DFT results

Sc$_3$Mg$_2$Al (P4/mmm) by DFT-r2SCAN → saturation magnetisation μ_0M_s 0.050 T, spin polarization at E$_F$ -2 %
Ti$_2$TaCu$_6$ (P6/mmm) by DFT-r2SCAN → bulk modulus K 165 GPa
In$_2$Ga$_4$As$_5$Sb (C2), Ge$_\text{As}$ (site 1 of 3), 1/10 substitution by DFT-r2SCAN → lattice parameter a 17.77 Å, unit cell dimension b 5.889 Å, c-axis length 5.861 Å, average distance from the impurity site to the 4 nearest atoms 2.502 Å, relative change in mean atomic volume 0.153 %
Mg$_4$RhPtSn$_2$ (P$\bar{6}$m2) by DFT-r2SCAN → average Bader volume per Mg atom 6.8 Å3, average Bader volume per Rh atom 36.0 Å3, average Bader volume per Pt atom 37.0 Å3, average Bader volume per Sn atom 27.3 Å3
Pd$_4$Pt$_2$Zn (C2/m) by DFT-r2SCAN → ρλ figure of merit along the worst transport axis 13.5 ×10⁻¹⁶ Ω m²
CuTaS2 (P63/mmc) by DFT-HSE06 → calculated bandgap 0.32 eV
Al4Sb3As (R-3m), at 6 GPa by DFT (LDA) → softest optical mode frequency at q = 0 (negative if unstable) 69.99 1/cm
Sc$_3$In$_2$Al (P4/mmm) by DFT-r2SCAN → EFG V$_{zz}$ (In) -12.9 ×10²¹ V/m², quadrupole asymmetry parameter for indium 0.00, absolute value of eQV_zz/h at the indium nucleus 241 MHz, highest In NQR frequency 40.2 MHz, EFG V$_{zz}$ (Al) -2.58 ×10²¹ V/m², quadrupole asymmetry parameter for aluminum 0.00